DD-PBE0 gives SiS2-type beryllium chloride a calculated E_g of 9.6 eV. HSE06 hybrid DFT gives C4H9Br2NO2 [No. 19] a calculated E_g of 5.7 eV.